CoNiAs (P4/nmm) / HSE03 / theoretical band-gap energy: 0.00 eV
C3Ga2ScZr6 (C2/m) / DFT-PBEsol / density of states N(E) averaged over approximately EF ± 0.4 eV: 0.792 states/eV per atom / arithmetic mean of the Voigt and Reuss shear moduli: 41.05 GPa / E_Hill: 109.9 GPa / ν_VRH: 0.339 / polycrystalline longitudinal sound velocity: 5.179 km s⁻¹ / speed of sound (shear waves, polycrystal): 2.558 km s⁻¹
sillenite-type Bi12O20Ti, (211) surface plane / DFT-r2SCAN / surface energy: 0.58 J/m^2
AuCuGe (P4/nmm) / DFT-r2SCAN / reflectivity for light of wavelength 450 nm: 73 % / reflectivity for light of wavelength 550 nm: 74 % / reflectivity for light of wavelength 633 nm: 69 % / reflectivity for light of wavelength 650 nm: 68 %
BiFe3O6 (P212121) / r2SCAN+U+rVV10 / theoretical density: 6.69 g/cm3 / formation energy ΔEcp relative to the most competing phases: 108 meV per atom
Na3O8PdRh3 (R-3m) / DFT-r2SCAN / convex hull distance ΔE_hull: 14 meV per atom / atomisation energy per atom: 4.30 eV per atom / theoretical density: 5.91 g/cm3
ε-FeO(OH) (Pmn21) / r2SCAN+U / ω_max: 3156 1/cm / highest longitudinal-optic mode frequency at the Brillouin zone centre: 3156 1/cm / phonon band center: 702 1/cm / first-moment Debye temperature: 1346 K / width of the largest phonon bandgap: 1839 1/cm / E_ZPE: 130.5 meV per atom
cubic YSe(100)/cubic InP(110) interface / r2SCAN+rVV10 / minimum distance across the interface d_min: 2.78 Å / interface dipole (ID): -1.98 eV